At the LDA level, rhombohedral NaYS2 (R-3m, #166) shows an entropy at 298.15 K of 118.04 J/(mol K).
According to r2SCAN, harmonic, cubic TaOsSb (F-43m, #216) (element: Sb) has an upper-to-lower edge frequency ratio of the lowest phonon band gap (r2SCAN, 1 if no gap) of 1, a zero-point vibrational energy (ZPVE) from the r2SCAN meta-GGA of 29.4 meV per atom, a vib. entropy (298 K, r2SCAN) of 101.1 J/(mol K), a mean vibration frequency of antimony atoms with the r²SCAN meta-GGA of 170 cm⁻¹, a Sb-sublattice mean force constant at the r2SCAN level of 224 N/m and a single-axis r.m.s. atomic displacement √⟨u²⟩ of Sb at T = 0 K (r2SCAN meta-GGA) of 0.0303 Å.
According to PBEsol, harmonic, at constant volume, BiSBr (Pnma) has an isochoric heat capacity at T = 298 K from harmonic lattice dynamics (DFT-PBEsol) of 71.7 J/(mol K).
According to r2SCAN, harmonic, orthorhombic BeClF (P212121, #19) has an upper-to-lower edge frequency ratio of the lowest phonon band gap (r2SCAN, 1 if no gap) of 1.07, a zero-point vibrational energy (ZPVE) from the r2SCAN meta-GGA of 69.7 meV per atom, a vib. entropy (298 K, r2SCAN) of 64.5 J/(mol K) and a harmonic heat capacity C_V at 298 K (r2SCAN) of 55.5 J/(mol K).